[r2SCAN+rVV10 shifted to the HSE06 gap] C24H22Mn3N28 [C2]: long-wavelength refractive index = 1.90, ε_inf = 3.62, RI at 589 nm = 2.06, zero-frequency electronic birefringence Δn(0) = 0.451, birefringence value (Δn) at λ = 589 nm = 0.591, direct absorption edge (α = 1 μm⁻¹) = 1.86 eV
[r2SCAN+rVV10 shifted to the HSE06 gap] BaTbAgS3 [C2/m]: long-wavelength refractive index = 2.43, ε_inf = 5.91, RI at 589 nm = 2.61, zero-frequency electronic birefringence Δn(0) = 0.022, birefringence value (Δn) at λ = 589 nm = 0.084, direct absorption edge (α = 1 μm⁻¹) = 2.60 eV
[r2SCAN+rVV10 shifted to the HSE06 gap] KZn2Br5 [P21/m, #11]: long-wavelength refractive index = 1.81, ε_inf = 3.28, RI at 589 nm = 1.85, zero-frequency electronic birefringence Δn(0) = 0.056, birefringence value (Δn) at λ = 589 nm = 0.061, Vd = 31
[r2SCAN+rVV10 shifted to the HSE06 gap] RbNbCl6 [C2/c, #15]: long-wavelength refractive index = 2.04, ε_inf = 4.15, RI at 589 nm = 2.16, zero-frequency electronic birefringence Δn(0) = 0.022, birefringence value (Δn) at λ = 589 nm = 0.038, Vd = 9.6
[r2SCAN shifted to the HSE06 gap] Cs3SmSb2O6 [P-3m1, #164]: long-wavelength refractive index = 1.88, ε_inf = 3.55, RI at 589 nm = 1.94, zero-frequency electronic birefringence Δn(0) = 0.071, birefringence value (Δn) at λ = 589 nm = 0.085, Vd = 22
[r2SCAN shifted to the HSE06 gap] Sm2Ti2O7 [Fd-3m] (remark: 4f levels left out): long-wavelength refractive index = 2.20, ε_inf = 4.85, RI at 589 nm = 2.27, Vd = 24, direct absorption edge (α = 1 μm⁻¹) = 4.50 eV, computed onset–gap separation (E_onset − E_gap) = 0.02 eV
[r2SCAN shifted to the HSE06 gap] La2Bi4O9 [P-3c1, #165]: long-wavelength refractive index = 2.31, ε_inf = 5.36, RI at 589 nm = 2.41, zero-frequency electronic birefringence Δn(0) = 0.042, birefringence value (Δn) at λ = 589 nm = 0.052, Vd = 19
[r2SCAN+rVV10 shifted to the HSE06 gap] Ba2CuO2I [P21/m, #11]: long-wavelength refractive index = 1.90, ε_inf = 3.60, RI at 589 nm = 1.95, zero-frequency electronic birefringence Δn(0) = 0.037, birefringence value (Δn) at λ = 589 nm = 0.048, Vd = 23